Computed values

Q: What does r2SCAN shifted to the HSE06 gap give for Li13P4N10Cl3 (Fm-3m)?
A: The long-wavelength refractive index is 1.85, the high-frequency relative permittivity is 3.41, the index of refraction at 589 nm is 1.87, the Abbe number is 45, the photon energy at which the direct absorption coefficient reaches 1 μm⁻¹ is 6.06 eV and the calculated absorption onset energy minus bandgap is 1.00 eV.

Q: What does DFT-r2SCAN give for Ni3Mn (Cmmm)?
A: The bare plasma frequency ω_pl is 6.25 eV, the RMS Fermi velocity is 4.98 ×10⁵ m/s, the bulk resistivity × electron mean free path is 7.21 ×10⁻¹⁶ Ω m², the minimum plasma frequency is 5.99 eV, the ω_p,max is 6.66 eV and the figure of merit ρλ along the optimal transport axis is 5.91 ×10⁻¹⁶ Ω m².

Task: estimate the DFT-r2SCAN result for Ag4InF7 (P-1) (remark: without LO-TO splitting).
Answer: maximum zone-center phonon frequency (no LO-TO splitting) 561 cm^-1

Q: What does DFT-r2SCAN give for In2Ca6ON (Fm-3m)?
A: The electric field gradient V_zz at N is 0.00 ×10²¹ V/m².

Q: What does r2SCAN+rVV10 give for GaCr2 (P-3m1)?
A: The V/N is 13.4 A^3/atom.

Q: What does PET-OMAD-S (machine-learned potential) give for Sr2MgAg (P4mm)?
A: The lowest q = 0 optical phonon frequency ν_opt (minus sign if imaginary) is 57.33 cm^-1.

Task: estimate the DFT-r2SCAN result for VGdO4 (I41/amd).
Answer: largest on-site spin moment (sphere-integrated) 6.88 μ_B

Task: estimate the DFT-HSE06 result for interstitial H in InGaN2 (I-42d).
Answer: donor level (0/+1) above E_v 1.49 eV and donor level (0/+1) below E_c 0.01 eV

Task: estimate the DFT-r2SCAN result for C16H15IN2 (P-1).
Answer: r²SCAN energy gap without spin-orbit interaction 1.92 eV

Q: What does MS-PBEl give for ZnCr (P4/mmm) (remark: not the ground state; doubtful)?
A: The V/N is 12.3 A^3/atom.

Task: estimate the DFT-r2SCAN result for Ag5Mg6 (Immm).
Answer: unscreened Drude plasma energy 6.59 eV, minimum principal-axis bare plasma energy ħω_p,min 5.99 eV, lowest-energy plasmon 8.37 eV, negative of the ratio of the real to the imaginary part of the permittivity at 633 nm 1.3, solar absorptance α_s (opaque) 17 % and visible light transmittance of a 10 nm film 29 %

Q: What does DFT-r2SCAN give for a substitutionally disordered alloy of Ta2.25Mo0.75B2 (P4/mbm)?
A: The ΔE_mix is -29.2 meV atom⁻¹, the regular-solution coefficient of the mixing energy is -0.260 eV per shared site, the mass per unit volume is 13.57 g/cm^3 and the departure of the cell volume from Vegard's law (positive if larger) is 0.0 %.

Task: estimate the DFT-r2SCAN result for TaAg2LaBa2O8 (P4/mmm).
Answer: visible light transmittance of a 10 nm film 90 %, energy width ΔE of the hyperbolic window 0.83 eV and ⟨ε_2^inter⟩ (800–2500 nm) 0.36

Task: estimate the DFT-r2SCAN result for MgBiIO6 (P312).
Answer: electron density-of-states effective mass 1.1 m0, effective density of states in the conduction band at 300 K 2.7e+19 per cm³, gap to the next-higher conduction band 2.34 eV, m_h* 0.71 m0, effective hole mass for density of states calculations 1.1 m0 and N_v at 300 K 2.9e+19 per cm³

Task: estimate the G0W0+BSE result for C3H6CrN2O6 (P21/m).
Answer: electron–hole binding energy of the lowest direct excitonic state 2.775 eV

Task: estimate the WC result for MnCoY2O6 (R-3) (remark: doubtful: it includes the strain energy of another functional's geometry).
Answer: ΔH_f -2.64 eV per atom